DFT results

According to r2SCAN+rVV10, a (110)-oriented B₃BrNa₄O₁₂Si₃ surface in P4̄3n, #218 (remark: a learned potential puts a cut that couldn't be used 0.54 J/m² lower) has a surface ionisation potential from a semi-local functional of 7.91 eV and a semilocal electron affinity χ = E_vac − EC of 2.06 eV.
According to r2SCAN+rVV10, a (110)-oriented ordered Ga₀.₅Al₀.₅Sb surface in I4̄2d, #122 has a surface ionisation potential from a semi-local functional of 4.86 eV and a semilocal electron affinity χ = E_vac − EC of 3.76 eV.
According to r2SCAN+rVV10, a (100)-oriented F₂HIn surface in Pnma, #62 has a surface ionisation potential from a semi-local functional of 7.44 eV and a semilocal electron affinity χ = E_vac − EC of 5.06 eV.